DFT results

Calculations on Sr₂CaI₆ (P6̄2m) with DFT-PBEsol yield a volume per atom of 35 Å^3/atom.